First-principles data

Task: estimate the r2SCAN meta-GGA result for Au4InSnSb2 [I4/mmm].
Answer: plasma frequency 8.37 eV, rms Fermi velocity 12.2 ×10⁵ m/s, resistivity times mean free path 9.33 ×10⁻¹⁶ Ω m², lowest plasma frequency 7.96 eV, highest plasma frequency 8.57 eV and resistivity times mean free path along best axis 8.81 ×10⁻¹⁶ Ω m²

Q: What does PET-OMAD-S (machine-learned potential) give for TaAs2 [#129]?
A: The volume is 17.3 Å³/atom.